Calculated properties

Tl5LaCl8 (I-4) by r²SCAN+rVV10 -> unit-cell volume (Z = 2) 794.6 Å³, volume per atom 28.38 Å³